DFT results

We ran r2SCAN+rVV10 on C14H8CuN8 [No. 9] and found that its occupation n_3d per Cu atom is 9.2, its occupied Cu 3d band centre relative to the VBM is -2.34 eV, its occupation n_2p per C atom is 2.6, its occupied C 2p band centre relative to the VBM is -5.13 eV, its occupation n_2p per N atom is 3.7 and its occupied N 2p band centre relative to the VBM is -3.95 eV.
We ran r2SCAN+U+rVV10 on Rb3Ti2Cl9 [Cmc21] and found that its CBM effective mass is 5.80 m₀.
We ran r²SCAN on CrNb3Ru2 [No. 65] and found that its interband imaginary permittivity ε″ at 3 eV is 25 and its interband imaginary permittivity ε″ at 5 eV is 19.
When GaMgNbRu [No. 216] is calculated with r²SCAN, the CBM effective mass is 0.40 m₀.
When Mo8NbTaW2 [No. 2] (+2.4% (100) biaxial strain) is calculated with BEEF-vdW (remark: doubtful), the elastic strain energy is 22.19 meV/atom.
When chalcopyrite copper aluminum diselenide is calculated with derived from G0W0@HSE06, the G0W0 correction to the HSE06 band gap is 0.07 eV.
We ran r2SCAN with HSE06 band edges on V_Sr in MoN3Sr [No. 1] (1a site at (0.06, 0.54, 0.47)) (remark: further charges may be stable) and found that its unpaired-spin count for q = -1 is 1 and its unpaired-spin count for q = -2 is 0.00.
We ran r²SCAN on AsSc4Se3 [No. 65] (+2% (001) biaxial strain) and found that its average DOS within approximately ±0.2 eV of the Fermi level is 0.487 states/eV per atom, its elastic strain energy is 7.928 meV/atom and its half-trace of the in-plane stress tensor (compression negative) is 3.045 GPa.